Simulation summary

Crystal, Theory, Remark, Interfacial separation d_int [Å], Contact work function [eV]
1L GeSe in contact with NbN(100), r2SCAN+rVV10, the sheet didn't stay whole, 2.73, 3.18